According to DFT (r2SCAN), Ra₂Hf₆N₉ (No. 162) has an energy above competing phases of 28 meV/atom.